Calculated properties

With WC, we obtain for hexagonal lanthanum oxide a unit cell volume of 80.19 Å³ and a number of formula units Z of 1.